r2SCAN+rVV10 run on Pb3ZrO5 (P-1) finished: magnetic moment = 0.00 μB per atom
vdW-DF-C09 run on NiCo(10-11) (R-3m), film thickness 8.5 Å finished: magnetic moment = 1.17 μB per atom
r2SCAN+rVV10 run on AgBaSF (P4/nmm) finished: magnetic moment = 0.00 μB per atom
HSE06 run on BaAgTiTaO6 (F-43m) finished: magnetic moment = 0.00 μB per atom
r²SCAN run on PdRh2CoLa8 (P2/m) finished: magnetic moment = 0.00 μB per atom
HSE06 run on Mo4Sm2CaO16 (C2/c) (remark: 4f moments left out) finished: magnetic moment = 0.00 μB per atom
r²SCAN run on MgRa2O2F2 (I4/mmm) finished: magnetic moment = 0.00 μB per atom
r²SCAN run on Sc4Lu2SiS5 (Cm) finished: magnetic moment = 0.00 μB per atom
optB86b-vdW+SOC run on gamma′-trinickel aluminide, biaxially strained by +1.6% in the (001) plane, cell otherwise fixed finished: magnetic moment = 0.17 μB per atom; vs lab value: unstrained Ni3Al (Pm-3m): saturation moment per atom = 0.0563 μB (magnetization measurement)
r²SCAN run on Bi4Ru2O11 (P-1) finished: magnetic moment = 0.00 μB per atom
r2SCAN+U run on MnZnMg30O32 (P4/mmm) finished: magnetic moment = 0.08 μB per atom
r²SCAN run on ZnY2Se4 spinel finished: magnetic moment = 0.00 μB per atom